DFT results

crystal	space group	system	method	mean linear thermal expansion coefficient from 300 to 1600 K by molecular dynamics with a universal interatomic potential [10⁻⁶/K]
Sc₂ZrN₃	Immm, No. 71	temperature: 1600	PET-MAD, by classical dynamics	9.8